Simulation summary

When Pd2AsTe (P21/c) is calculated with r2SCAN, harmonic, the upper limit of the r2SCAN phonon spectrum is 197 cm⁻¹, the lowest phonon frequency at cell-doubling wave vectors from r2SCAN (negative values denote imaginary modes) is 24 cm⁻¹, the ω_upper/ω_lower of the lowest phonon gap (r2SCAN, 1 if none) is 1, the RMS displacement of Te along one axis at 0 K (r2SCAN) is 0.0384 Å, the tellurium phonon band centre ωav (r2SCAN) is 110 cm⁻¹ and the tellurium mean force constant ⟨F⟩ calculated with r2SCAN is 103 N/m. We ran r2SCAN, harmonic on NaLi4F5 (Cmc21) and found that its upper limit of the r2SCAN phonon spectrum is 663 cm⁻¹, its lowest phonon frequency at cell-doubling wave vectors from r2SCAN (negative values denote imaginary modes) is 42 cm⁻¹, its ω_upper/ω_lower of the lowest phonon gap (r2SCAN, 1 if none) is 1.09 and its CV per unit volume at 298 K (r²SCAN, harmonic) is 3.06 MJ/(m³·K). When ZnIn2Te4 (I-4) is calculated with r2SCAN, harmonic, the upper limit of the r2SCAN phonon spectrum is 191 cm⁻¹, the lowest phonon frequency at cell-doubling wave vectors from r2SCAN (negative values denote imaginary modes) is 29 cm⁻¹, the ω_upper/ω_lower of the lowest phonon gap (r2SCAN, 1 if none) is 1.08, the RMS displacement of In along one axis at 0 K (r2SCAN) is 0.0434 Å, the indium phonon band centre ωav (r2SCAN) is 115 cm⁻¹ and the indium mean force constant ⟨F⟩ calculated with r2SCAN is 112 N/m.